First-principles data

## SnPbGe2 (space group Pmc21)
DFT-PBEsol results
volume of the unit cell: 238.5 Å³
number of atoms in the cell: 8

## PbFeO(BO3) (space group Pnma)
r2SCAN+rVV10 results
volume of the unit cell (Z = 4): 344.7 Å³

## HfSiO4 (space group Cmmm)
DFT-PBE results
volume of the unit cell: 125.9 Å³
number of formula units Z: 2
volume per atom: 10.49 Å³

## SrGa2SbH2 (space group Cm)
DFT-r2SCAN results
volume of the unit cell (24 atoms): 504.2 Å³

## Ir7In (space group Fm-3m)
r2SCAN+rVV10 results
volume of the unit cell: 467.2 Å³
number of formula units Z: 4

## Tl2CdSe2O6 (space group R-3m)
revTPSS results
volume of the unit cell (hexagonal axes, Z = 3): 564.7 Å³
volume per atom: 17.11 Å³

## BiCu2O4 (space group Imma)
r2SCAN+U results
volume of the unit cell: 350.8 Å³
number of formula units Z: 4
volume per atom: 12.53 Å³

## YInGa2Al2N6 (space group C2)
SevenNet-l3i5+D3(BJ) (machine-learned potential) results
volume of the unit cell: 307.4 Å³
number of atoms in the cell: 24